DFT results

ScFe2Ga4 (I4/mmm, tetragonal)
functional: MS1
remark: another spin order may be lower
total spin moment per formula unit: 3.77 μB

Zn5Ga16Sn3As24 (P2, monoclinic)
functional: DFT (r2SCAN)
magnetic moment: 0.00 μB/formula unit